Calculated properties

Compound  Symmetry  System  Theory  Result
NbCo3Al2  P4/mmm  -  r2SCAN meta-GGA  density of states within about 0.2 eV of the Fermi level 0.465 states/eV per atom
orthorhombic WCo5Pt6(0 1 0) surface  Cmmm, No. 65  17.0 Å thick film  r2SCAN meta-GGA  density of states within about 0.2 eV of the Fermi level 0.639 states/eV per atom; spin polarisation near the Fermi level -36.57 %; largest spin moment on one atom 2.200 μB
NbAuAl  P63/mmc  -  r2SCAN meta-GGA  density of states within about 0.2 eV of the Fermi level 0.600 states/eV per atom; shear modulus (Hill average) 74.24 GPa; Young's modulus (Hill average) 194.5 GPa; elastic constant C11 282.3 GPa; elastic constant C12 146.5 GPa; elastic constant C13 110.6 GPa
orthorhombic Sr2RuRhFe2Si4  C222, No. 21  -  HSE06 hybrid DFT  density of states within about 0.2 eV of the Fermi level 0.360 states/eV per atom